Simulation summary

Q: What does PET-OMat-S (machine-learned potential) give for Ni3V2 (No. 63)?
A: The unit-cell volume is 233.9 Å³ and the number of atoms in the cell is 20.